First-principles data

According to DFT (r2SCAN), Hf2TiN (R-3m) has a total spin moment per formula unit of 0.00 μB.
According to DFT (r2SCAN), TiMnRh2 (P4/mmm) (remark: other calculations of this phase find no net moment) has a total spin moment per formula unit of 4.98 μB.
At the DFT (r2SCAN) level, Mg3Ni20As6 (Fm-3m) shows a total spin moment per formula unit of 0.00 μB.
At the DFT (r2SCAN) level, RbNiUS4 (P2_1/m) shows a total spin moment per formula unit of 0.00 μB.
At the DFT (PBE) level, ScMn2Sb2 (P-3m1) shows a total spin moment per formula unit of 0.00 μB.
According to r²SCAN+SOC, WCoNi2Al4 (P4/mmm) (remark: another spin order may be lower) has a total spin moment per formula unit of 1.67 μB.
At the B3LYP level, C15 LuFe2 shows a total spin moment per formula unit of 3.76 μB.
At the DFT-LDA level, VSnTiSe6 (P3m1) (remark: another spin order may be lower) shows a total spin moment per formula unit of 1.06 μB.
According to DFT (r2SCAN), Fe8Ga (I4/mmm) has a total spin moment per formula unit of 20.91 μB.
According to r²SCAN+rVV10, RbCeSe2 (R-3m) has a total spin moment per formula unit of 0.00 μB.
At the DFT (r2SCAN) level, BeSO4 (F-43m) shows a total spin moment per formula unit of 0.00 μB.
According to DFT (r2SCAN), Nb3P (I-4) has a total spin moment per formula unit of 0.00 μB.
According to hybrid DFT (HSE06), Tl6ZnCl8 (Fm-3m) has a total spin moment per formula unit of 0.00 μB.
At the DFT (r2SCAN) level, HfIrCoAl (F-43m) (remark: other calculations of this phase find no net moment) shows a total spin moment per formula unit of 1.0 μB.
According to DFT (r2SCAN), BaLa2Sc2Si2S (P4/nmm) (remark: the magnetic order is undecided) has a total spin moment per formula unit of 1.5 μB.
At the r²SCAN+U+rVV10 level, CrWCl6 (P-62m) shows a total spin moment per formula unit of 0.00 μB.
At the PBE+U level, AuBiCr2O6 (R3) (remark: another spin order may be lower) shows a total spin moment per formula unit of 4.0 μB.
At the DFT (r2SCAN) level, Cu2WTe2Se2 (Fmm2) shows a total spin moment per formula unit of 0.00 μB.
At the DFT (r2SCAN) level, LiMgN (I-4) shows a total spin moment per formula unit of 0.00 μB.
At the DFT (r2SCAN) level, HfGeO4 (I41/a) shows a total spin moment per formula unit of 0.00 μB.
According to DFT (r2SCAN), CsCeNb2O7 (P4/mmm) has a total spin moment per formula unit of 0.00 μB.
According to r²SCAN+rVV10, Cs2YbInI6 (Fm-3m) has a total spin moment per formula unit of 0.00 μB.
According to r²SCAN+rVV10, ScNiBC (P4/nmm) has a total spin moment per formula unit of 0.00 μB.
According to DFT (r2SCAN), K3Al2F9 (P4/mmm) has a total spin moment per formula unit of 0.00 μB.
At the DFT (r2SCAN) level, Mg2HfZr3N6 (C2/m) shows a total spin moment per formula unit of 0.00 μB.
At the DFT (r2SCAN) level, CoNi3Pt4 (P1) (remark: another spin order may be lower) shows a total spin moment per formula unit of 6.08 μB.
According to DFT (PBE), L10 NiFe (P4/mmm) has a total spin moment per formula unit of 3.29 μB.
At the BEEF-vdW level, MnNi14Sn (P4/mmm) (remark: another spin order may be lower) shows a total spin moment per formula unit of 10.08 μB.
According to r²SCAN+rVV10, Zr2InN (P6_3/mmc) has a total spin moment per formula unit of 0.00 μB.
According to DFT (PBE), KU2Se6 (Immm) has a total spin moment per formula unit of 3.99 μB.
According to r²SCAN+rVV10, Ba4InO2 (Ima2) has a total spin moment per formula unit of 0.00 μB.
According to DFT (r2SCAN), La2Co2PbSi (P4mm) (remark: another spin order may be lower) has a total spin moment per formula unit of 3.08 μB.